First-principles data

| crystal | space group | case | method | remark | result |
|---|---|---|---|---|---|
| MgPt<sub>6</sub>Bi | P4/mmm | - | DFT-r2SCAN | - | average volume per atom 16 A^3/atom |
| GeAsS | Pnna | H<sub>i</sub> defect | DD-RSH-CAM | - | (+1/−1) level relative to the valence band maximum 2.01 eV; (+1/−1) level's depth below the conduction band minimum 0.82 eV |
| Sr<sub>2</sub>BiInO<sub>6</sub> | Pn-3 | - | DFT-r2SCAN | - | E<sub>form</sub> -2.1 eV atom⁻¹ |
| C5H8NO4Tl | P21 | - | r2SCAN+rVV10 | - | average volume per atom 10 A^3/atom |
| Ba<sub>4</sub>PtTi<sub>2</sub>O<sub>10</sub> | Cmce | F<sub>O</sub> defect, site 8f at 0 0.23 0.35 | r2SCAN with HSE06 band edges | - | zero-phonon energy for hole capture at a centre of charge -1 2.28 eV |
| Zr<sub>2</sub>Ni<sub>2</sub>Si | C2/c | - | DFT-r2SCAN | - | modulus of the nickel nuclear quadrupole coupling e²Qq/h 9.43 MHz; maximum nickel nuclear quadrupole resonance (NQR) frequency 4.79 MHz; EFG V<sub>zz</sub> (Si) -1.36 ×10²¹ V/m²; electric field gradient asymmetry η at the silicon nucleus 0.12 |
| Hg3TeS2 | C2 | - | DFT-PBEsol | doubtful | average high-frequency dielectric constant 11.51; direction-averaged n(0) 3.392 |
| Cr<sub>2</sub>ZnC | R-3m | (11-20) surface, 5.6 Å film | DFT-r2SCAN | - | total magnetic moment per atom 1.2 μB per atom |
| cubic rubidium hexachlorostannate (111) grown on cubic cesium hexachlorostannate (111) | - | - | r2SCAN+rVV10 with HSE06 band edges | - | band offset VBM(Rb<sub>2</sub>SnCl<sub>6</sub>) − VBM(Cs<sub>2</sub>SnCl<sub>6</sub>) 0.127 eV; band offset CBM(Rb<sub>2</sub>SnCl<sub>6</sub>) − CBM(Cs<sub>2</sub>SnCl<sub>6</sub>) -0.0173 eV |
| C3H9AlCl3P | P21/m | - | r2SCAN+rVV10 | - | mean Al Bader volume 4.9 Å3; mean C Bader volume 13.1 Å3; mean P Bader volume 13.8 Å3; mean H Bader volume 6.6 Å3; mean Cl Bader volume 34.8 Å3 |
| AgAlO<sub>2</sub> | P6<sub>3</sub>/mmc | C<sub>O</sub> defect, in equilibrium with the phases into which the crystal would decompose | r2SCAN with HSE06 band edges | - | formation energy E<sub>f</sub> of the defect with charge +1 for a Fermi level at the top of the valence band 8.61 eV; formation energy E<sub>f</sub> of the defect with charge 0 for a Fermi level at the top of the valence band 9.59 eV; formation energy E<sub>f</sub> of the defect with charge -1 for a Fermi level at the top of the valence band 11.92 eV; formation energy E<sub>f</sub> of the defect with charge -2 for a Fermi level at the top of the valence band 14.91 eV |
| SrCa<sub>2</sub>Ag<sub>2</sub>Sn<sub>2</sub> | R-3m | - | DFT-r2SCAN | - | calculated VBM–CBM gap 0.0 eV |
| BaIn<sub>2</sub> | Imma | (101) surface, outermost layer Ba, subsurface 2 In | DFT-r2SCAN | - | Ba surface-atom displacement along the outward normal, referenced to the slab center -0.13 Å |
| Sr(OH)I | Pnma | p-type carriers | r2SCAN + SOC | - | thermopower S with 1e+18 carriers/cm³ at 600 K 738 μV K⁻¹; thermopower S with 1e+19 carriers/cm³ at 600 K 540 μV K⁻¹; thermopower S with 1e+20 carriers/cm³ at 600 K 343 μV K⁻¹; thermopower S with 1e+21 carriers/cm³ at 600 K 154 μV K⁻¹ |
| CaPd<sub>2</sub>Zn<sub>4</sub> | P4<sub>2</sub>/mnm | - | DFT-r2SCAN | - | ⟨q<sub>Bader</sub>⟩(Ca) 1.42 e; ⟨q<sub>Bader</sub>⟩(Pd) -0.95 e; ⟨q<sub>Bader</sub>⟩(Zn) 0.12 e |
| Cs4VPo4 | P42/nmc | - | r2SCAN+rVV10 | - | mean Cs Bader volume 44.1 Å3; mean V Bader volume 14.2 Å3; mean Po Bader volume 64.6 Å3 |